Formula; Space group; System; Functional; Result
rhombohedral LiV3I8; #166; -; r2SCAN+U+rVV10; "worst-axis resistivity scaling figure of merit ρ0 × λ 171 ×10⁻¹⁶ Ω m²; transport spin polarisation 100 %"
orthorhombic Cs2VI3F; #71; +3% uniaxial strain along [010], other dimensions held; PBEsol+DMFT; "largest paramagnetic-state d-shell local moment at long times 2.995 Bohr magnetons; highest instantaneous on-site magnetic moment of the d electrons 3.039 Bohr magnetons"
CaFe2O4-type BaDy2O4; -; -; DFT-r2SCAN; "mean Ba on-site force constant 121 N/m; mean Dy on-site force constant 230 N/m; mean O on-site force constant 136 N/m"
InAlPSb; R3m; -; DFT-PBEsol; frequency of the lowest Γ-point optical mode (negative values denote imaginary frequencies) 32.59 1/cm
monoclinic ordered K0.5Rb0.5AlSe2; #6; on the lattice of KRbAl2S4; GW (G0W0 from HSE06); calculated minimum direct energy gap 4.987 eV
monoclinic HfZr5In3N3; #8; -; DFT (LDA); electronic DOS in a window of about ±0.4 eV centered on the Fermi energy 0.413 states/eV per atom
Fm-3m Co2FeAl(110) on Fd-3m La2Hf2O7(110); -; -; r2SCAN+rVV10; "minimum interfacial distance 1.91 Å; interfacial dipole 1.53 eV"
monoclinic Na2RhF8; #12; -; DFT-HSE06; calculated energy band gap 2.16 eV
tetragonal Rb2ZrIBr5; #107; -; r2SCAN+rVV10; "4p orbital population per Rb atom (occupied states) 6.0; occupied Rb 4p band center relative to the valence band maximum -9.88 eV; 4d orbital population per Zr atom (occupied states) 2.5; 5p orbital population per I atom (occupied states) 5.4; occupied I 5p band center relative to the valence band maximum -1.10 eV; 4p orbital population per Br atom (occupied states) 5.5"
HoGaO3; Pnma; (100) surface; r2SCAN+rVV10; surface energy per unit area 1.75 J m-2
La2Te2S; Pnma; -; DFT-HSE06; net spin moment 0.00 Bohr magnetons per atom
orthorhombic Mo5Pt; #65; -; PET-MAD-S 1.6 (machine-learned potential); atomic volume 15.6 Å³ per atom